DFT results

ordered Sn0.25Si0.75C2 in P3m1 / r2SCAN / density of states within about 0.4 eV of the Fermi energy: 0.092 states/eV per atom
melt-quenched amorphous Hf0.92Nb0.08O2.04 / r²SCAN+rVV10 (remark: a learned potential made the glass) / density d: 9.10 g/cm³
PdMoTi3 in Cmcm / r2SCAN (remark: metallic, and in good metals electrons carry most of the heat) / bulk modulus divided by modulus of rigidity: 2.27 / longitudinal sound velocity v_L: 5.94 km s⁻¹ / shear sound velocity: 3.13 km s⁻¹ / mean sound velocity v_m: 3.50 km s⁻¹ / T_D: 416 K / κ_L,min: 1.1 W m⁻¹ K⁻¹
Sr6In2N in Fm-3m / r2SCAN / strontium 4d density of states at the Fermi energy per eV per strontium atom: 0.36 / indium 5s density of states at the Fermi energy per eV per indium atom: 0.017 / indium 5p density of states at the Fermi energy per eV per indium atom: 1.23 / nitrogen 2p density of states at the Fermi energy per eV per nitrogen atom: 0.021
Ni8PtCo4 in C2/m, (100)-oriented surface, 7.8 Å thick layer / r2SCAN / electron work function: 4.42 eV
CaNb2O6(110) [Pbcn] contacted by ScSe(100) [Fm-3m] / r²SCAN+rVV10 with HSE06 band edges (remark: this method failed a lab check: a barrier's change between two metals on one substrate) / n-type SBH: 0.454 eV / p-type SBH: 4.83 eV
Mo in Im-3m, -2.4% uniaxial strain along [001] / PBEsol / density of states within about 0.2 eV of the Fermi energy: 0.625 states/eV per atom / average band velocity magnitude at E_F: 8.067 10⁵ m/s / energy difference ΔE with respect to the unstrained lattice: 13.27 meV atom⁻¹ / σ_uniaxial (tensile > 0): -10.83 GPa
ZnCu3Ca3 in C2/m / r2SCAN / real relative permittivity (n² − k²) at 633 nm: -11 / imaginary permittivity ε″ at 633 nm: 11
VMoCr2N4 in P-6m2, -2.25% biaxial strain parallel to (0001) / optB86b-vdW / computed electronic band gap: 0.00 eV
Rh2CuIn in P4/mmm / r2SCAN / N(E_F): 0.80 per eV per atom
C16H12CoO6 in P21/c / r²SCAN+rVV10 / principal component of the electric field gradient at the cobalt site: -10.5 ×10²¹ V/m² / η_Q(Co): 0.19 / magnitude of C_Q(Co): 106 MHz / highest NQR transition frequency for Co: 22.7 MHz
AuSrBaSi3 in Fmmm / r2SCAN (remark: metallic, and in good metals electrons carry most of the heat) / bulk modulus divided by modulus of rigidity: 1.40 / longitudinal sound velocity v_L: 4.81 km s⁻¹ / shear sound velocity: 2.91 km s⁻¹ / mean sound velocity v_m: 3.21 km s⁻¹ / T_D: 327 K / κ_L,min: 0.69 W m⁻¹ K⁻¹
NaCl-type CrTe / r²SCAN+rVV10 / largest atomic magnetic moment: 3.84 μB / J_s: 1.01 T / magnitude of the spin polarisation P at the Fermi energy: 100 % / lowest energy among non-FM spin configurations, referenced to FM: 45.9 meV per magnetic atom; vs experimental value: CrTe (NiAs type, P63/mmc): ordered moment 2.45 μB (for Cr); CrTe (rock salt, Fm-3m): saturation magnetisation 0.0151 T (along [111], 300 K, approximate, 50 nm film on MgO(111), SQUID magnetometry)
PbTlSCl in P3m1 / HSE06 / computed electronic band gap: 1.43 eV
C15H15NSe2 in P-1, Vac_H center, Wyckoff position 2i (0.05, 0.47, 0.38) / r²SCAN+rVV10 with HSE06 band edges / number of singly occupied orbitals in the +1 charge state: 0.00 / number of singly occupied orbitals in the 0 charge state: 1 / number of singly occupied orbitals in the -1 charge state: 0.00
Ra2SrRuO6 in Fm-3m / r2SCAN / net magnetization: 0.00 μB per atom